{"formula": "PbFe2TeO6", "sg": "Cmc2_1, orthorhombic", "xc": "HSE", "mean AM spin splitting at the HSE06 level [eV]": 0.039}